First-principles data

We ran r2SCAN on K3NpPu2O9 (P-3m1) and found that its enthalpy of formation is -2.88 eV per atom.

Measurements on InSe (phase not stated) find a formation enthalpy of -118 kJ/mol (powder, 298.15 K, uncertainty 13 kJ/mol, auxiliary data not documented, oxygen combustion calorimetry). We ran r2SCAN+D4 on InSe (indium monoselenide) (#58) and found that its enthalpy of formation is -0.64 eV per atom.